Simulation summary

MgIr2 in P63/mmc, (0001) surface, ending in Mg over 3 Ir by r²SCAN => work function Φ 3.34 eV
Ca1 O12 Pt4 Zn3(100) surface in Im3̄, cubic by r²SCAN => work function Φ 6.79 eV
Co1 Cu1 Pt2(100) surface in I4/mmm, tetragonal, film thickness 7.6 Å by r²SCAN => work function Φ 5.11 eV
Ni1 P2 Si3(1̄12) surface in P1, triclinic, SiP termination above P by r²SCAN => work function Φ 5.33 eV
Fe2Co3 in I4/mmm, (107) surface by r²SCAN => work function Φ 4.61 eV
L10 FeNi(100) surface, a half-occupied layer of Ni termination above Fe by r²SCAN => work function Φ 4.26 eV
Ag2 Al1 Ba1 Se4(010) surface in I222, orthorhombic, film thickness 10.7 Å by GGA-PBEsol => work function Φ 5.57 eV
Ba19 In9 N9(100) surface in C2/m, monoclinic, 2 Ba termination above N by r²SCAN+rVV10 => work function Φ 2.28 eV